orthorhombic Li-Cu-Al compound LiCuAl₂ (Cmcm) by PBE -> unit cell volume (Z = 4) 254.9 Å³
Sc6TaNbO2 (Fm-3m) by r2SCAN+rVV10 -> unit cell volume (40 atoms) 686.0 Å³
orthorhombic Ru-Co-Ni compound RuCoNi (Pmm2) by PBEsol -> unit cell volume (Z = 2) 68.89 Å³
trigonal cesium osmium fluoride (Cs₂OsF₆) (P3̄m1) by r2SCAN -> unit cell volume (9 atoms) 169.1 Å³, volume per atom 18.79 Å³